Calculated properties

- Pb3Si2Ge [Cm]: MACE-MPA-0 (machine-learned potential) volume of the conventional unit cell (Z = 2) 369.0 Å³, volume per atom 30.75 Å³
- YMnIrSi2 [I-4m2]: r²SCAN volume of the conventional unit cell 163.3 Å³, number of formula units Z 2
- Na2Ge2Se5 [P21/c, No. 14]: MACE-MPA-0 (machine-learned potential) volume of the conventional unit cell 2149 Å³, number of formula units Z 8, volume per atom 29.84 Å³
- FeBaO2 [C2/c, No. 15]: r²SCAN+U volume of the conventional unit cell 796.8 Å³, number of atoms in the cell 48